Computed values

| formula | symmetry | method | result |
|---|---|---|---|
| Sc2VCo3 | R-3m | r2SCAN | bulk modulus K 162 GPa |
| Ge4MgSSe4 | R3m, #160 | HSE06 | computed minimum direct band gap 1.620 eV |